[hybrid DFT (HSE06)] Cs2ScI5 in P4/mmm, +1.5% uniaxial strain along [001]: computed smallest direct gap = 3.131 eV, energy relative to the unstrained cell = 0.944 meV/atom, uniaxial stress, positive in tension = 0.392 GPa